PET-MAD-S 1.6 (machine-learned potential) gives Y4Li4Se3STe4 (space group Pm) a conventional cell volume of 420.9 Å³, a number of atoms in the cell of 16 and a volume per atom of 26.31 Å³.

HSE06+D3(BJ) gives BiInSe2Te (space group Cm, No. 8) a conventional cell volume of 273.7 Å³ and a number of formula units Z of 2.

DFT (r2SCAN) predicts that Ba4P2O (space group P21/c) has a conventional cell volume of 447.4 Å³ and a number of formula units Z of 2.

DFT (r2SCAN) gives BaFe2LaO6 (space group P4/mmm, No. 123) a conventional cell volume (Z = 1) of 120.6 Å³ and a volume per atom of 12.06 Å³.

DFT-PBEsol predicts that HfNF (space group F-43m) has a conventional cell volume (Z = 4) of 132.8 Å³.

DFT (r2SCAN) gives B2KO6Ta (space group Pna2_1, No. 33) a conventional cell volume (Z = 4) of 527.2 Å³.

DFT-PBEsol predicts that Co3HfSc2 (space group P4/mmm, No. 123) has a conventional cell volume of 89.09 Å³, a number of atoms in the cell of 6 and a volume per atom of 14.85 Å³.

r2SCAN+D3(BJ) gives S2Se4Zr3 (space group P-3m1, No. 164) a conventional cell volume (Z = 1) of 221.1 Å³.